First-principles data

| Crystal | Space group | Functional | Result |
|---|---|---|---|
| monoclinic Ba2 O6 Sr1 W1 | P2_1/c, #14 | r²SCAN | elastic constant C44 27.0 GPa; elastic constant C55 36.5 GPa; elastic constant C66 45.4 GPa; elastic constant C15 -9.3 GPa; elastic constant C25 11.5 GPa; elastic constant C35 -2.6 GPa |
| monoclinic Br6 Cu1 Rb1 Te1 | C2, #5 | r2SCAN+rVV10 | formation energy per atom -0.71 eV/atom |
| triclinic Cu1 F5 Fe1 | P-1, #2 | r2SCAN+U | energy above hull (E_hull) 30 meV per atom; theoretical density 3.96 g/cm³ |
| tetragonal Co2 Ge1 Ni1 | I4/mmm, #139 | r²SCAN | maximum ρλ over the transport axes 11.0 ×10⁻¹⁶ Ω m²; spin polarisation of the current 60 % |